We ran DFT-HSE06 on Li3BN2 (P42/mnm) and found that its unit cell volume (Z = 2) is 110.5 Å³. When TaCuO3 (No. 12) is calculated with r2SCAN+U, the unit cell volume is 550.4 Å³ and the number of atoms in the cell is 40. When Hg2Pb2SSe3 (No. 160) is calculated with DFT-HSE06, the cell volume V (hexagonal axes) is 793.5 Å³ and the number of formula units Z is 3. We ran PET-OMat-S (machine-learned potential) on AlYF6 (No. 225) and found that its conventional cell volume (32 atoms) is 514.9 Å³. We ran rVV10 on TiPtS3Se (Cm) and found that its unit cell volume is 243.3 Å³, its number of formula units Z is 2 and its volume per atom is 20.28 Å³. When C11H7Cl2NS (No. 4) is calculated with r2SCAN+rVV10, the volume of the conventional unit cell is 510.0 Å³ and the number of atoms in the cell is 44. When Ge2H7NS (No. 9) is calculated with r2SCAN+rVV10, the unit cell volume (44 atoms) is 556.0 Å³. When Ni5AgCo2 (No. 3) is calculated with EAM (force field), the unit-cell volume is 95.20 Å³, the number of formula units Z is 1 and the volume per atom is 11.90 Å³. We ran DFT-PBEsol on ordered HgS0.25Se0.25Te0.5 (No. 121) and found that its cell volume is 490.3 Å³, its number of atoms in the cell is 16 and its volume per atom is 30.65 Å³. We ran SevenNet-l3i5 (machine-learned potential) on Pt2MnZr (No. 47) (remark: not the ground state) and found that its unit cell volume is 65.70 Å³, its number of atoms in the cell is 4 and its volume per atom is 16.42 Å³. When Ta2Mn2O7 (No. 227) is calculated with DFT-PBEsol (remark: not the ground state), the cell volume V is 1066 Å³ and the number of formula units Z is 8. We ran PET-OMAD-S (machine-learned potential) on Y4Ge2N (I4/mmm) and found that its unit cell volume is 309.9 Å³, its number of atoms in the cell is 14 and its volume per atom is 22.14 Å³. We ran PET-OMAD-S (machine-learned potential) on InBiSb2Te6 (No. 44) and found that its conventional cell volume is 619.7 Å³ and its number of atoms in the cell is 20. When Ti2CoNdPbSrO9 (No. 46) is calculated with r2SCAN+rVV10, the unit cell volume (60 atoms) is 691.8 Å³. When vacancy-ordered double perovskite rubidium hexabromostannate(IV) is calculated with DFT-PBEsol, the unit cell volume is 1200 Å³ and the number of atoms in the cell is 36. We ran DFT-r2SCAN on YGd3O6 (No. 36) and found that its volume of the conventional unit cell (Z = 4) is 586.0 Å³. We ran DFT (LDA) on Al7Cu (No. 47) and found that its unit cell volume is 121.2 Å³ and its number of atoms in the cell is 8. When MoTi3CN (No. 44) is calculated with DFT-r2SCAN, the volume of the unit cell (Z = 2) is 153.8 Å³ and the volume per atom is 12.81 Å³. We ran DFT-r2SCAN on HgMg2Te3 (No. 9) and found that its unit cell volume is 823.9 Å³ and its number of atoms in the cell is 24. When Ca4SrBaP4 (No. 12) is calculated with PET-MAD-S 1.6 (machine-learned potential), the volume of the unit cell is 596.2 Å³ and the number of formula units Z is 2. When Sn4S7Se (R3m) is calculated with PET-OMat-S (machine-learned potential), the volume of the conventional unit cell (hexagonal axes) is 888.1 Å³, the number of formula units Z is 3 and the volume per atom is 24.67 Å³. When Ni2Co3Si10 (No. 139) is calculated with PET-OMat-S (machine-learned potential), the unit cell volume (Z = 2) is 387.1 Å³. We ran r2SCAN+rVV10 on LaTl3S3 (No. 148) and found that its cell volume V (hexagonal axes) is 1298 Å³ and its number of atoms in the cell is 42. When Ba3Eu3C2Bi2 (No. 194) is calculated with PBE+U, the cell volume (Z = 2) is 649.4 Å³. We ran PET-OMat-S (machine-learned potential) on Cu3AuZn (C2/c) and found that its unit cell volume is 271.4 Å³, its number of atoms in the cell is 20 and its volume per atom is 13.57 Å³. When WCrCa2O6 (No. 14) is calculated with r2SCAN+U+rVV10, the unit cell volume (20 atoms) is 225.2 Å³. When SnHfS4 (No. 65) is calculated with DFT-PBE, the conventional cell volume (Z = 2) is 280.6 Å³. We ran WC on RhRbSe2 (No. 166) and found that its unit-cell volume (hexagonal axes) is 282.3 Å³, its number of formula units Z is 3 and its volume per atom is 23.53 Å³. When Ni2RhSc3 (No. 123) is calculated with vdW-DF2, the volume of the unit cell (Z = 1) is 102.7 Å³. We ran DFT-r2SCAN on Y4Te3S4 (No. 12) and found that its cell volume is 613.7 Å³ and its number of formula units Z is 2. When La3ScO6 (Ia-3) is calculated with DFT-HSE06, the cell volume V (Z = 8) is 1322 Å³. When PbTl4SmLi4 (No. 83) is calculated with DFT-r2SCAN, the unit cell volume (Z = 1) is 228.1 Å³.